We ran DFT-PBEsol on Pr$_{2}$Sn$_{2}$O$_{5}$S$_{2}$ [I4/mmm] (constrained to the Pr$_{2}$Ti$_{2}$O$_{5}$S$_{2}$ lattice) and found that its average nearest-neighbour interatomic distance is 2.174 Å and its average nearest-neighbor distance at the 5-coordinate Sn site is 1.972 Å. When an ultrathin sheet of Ti$_{2}$Pt$_{3}$Se$_{10}$ [C2/m] (thickness of 2 layers) is calculated with r²SCAN+D3(BJ), the average nearest-neighbour interatomic distance is 2.512 Å, the thickness between the outermost atoms is 8.979 Å and the mean layer spacing is 5.787 Å. We ran DFT-r2SCAN on HfTa$_{2}$W$_{3}$C$_{6}$ [P4mm] (constrained to the HfTa$_{2}$Nb$_{3}$C$_{6}$ lattice) and found that its average nearest-neighbour interatomic distance is 2.220 Å and its average nearest-neighbor distance at the 6-coordinate W site is 2.245 Å. We ran DFT-r2SCAN on RbAg$_{3}$F$_{6}$ [Cmmm] (constrained to the KAg$_{3}$F$_{6}$ lattice) and found that its average nearest-neighbour interatomic distance is 2.166 Å and its average nearest-neighbor distance at the 8-coordinate Rb site is 2.816 Å.